compound; symmetry; theory; calculated E_g [eV]; experiment
Ba2CaSeO6; Fm-3m; HSE06; 4.27; -
gallium chromium vanadium selenide (GaCrV3Se8); R3m; r2SCAN; 0.12; -
GaOF; Fddd; HSE06; 4.32; -
C7H6N4Te3; P-1; GW (G0W0 from PBEsol); 2.32; -
CdHg2S2Se; C2; r2SCAN; 1.33; -
Ba2Cu2TeSeF2; P4mm; HSE06; 2.23; -
indium telluride (In2Te3); I4_1md; HSE06; 1.91; In2Te3 (sphalerite, F-43m): band gap = 1.04 eV
WNb2Se2S4; Cm; HSE06; 0.00; -